PtSSe (P1) | r²SCAN+rVV10 (remark: doubtful: it includes the strain energy of another functional's geometry) | energy relative to the C2/m ordering: 2.075 meV atom⁻¹